Ni_Si in melt-quenched amorphous O₀.₆₆₆₇Si₀.₃₃₃₃ (arithmetic mean over sites) was studied in HSE06 (remark: this method missed its lab check; a learned potential made the glass; HSE06 spreads holes too much in silica), where its unrelaxed charge transition level from E_VBM, -1 → -2 in the -1 geometry equals 6.59 eV, its energy separation from the vertical -1 → -2 level up to the conduction band edge equals 0.90 eV, its unrelaxed charge transition level from E_VBM, -2 → -1 in the -2 geometry equals 4.10 eV and its energy separation from the vertical -2 → -1 level up to the conduction band edge equals 3.39 eV.
Within MS0, 1T-VTe₂ ((0001) in-plane biaxial strain of -4.5%, no out-of-plane cell relaxation) is found to have a computed band gap of 0.0 eV.